tetragonal Zn2Ni5Nb (space group I4/mmm, #139)
functional: DFT (r2SCAN)
Re εr at 633 nm wavelength: -3.8
dielectric loss factor ε″ at 633 nm wavelength: 48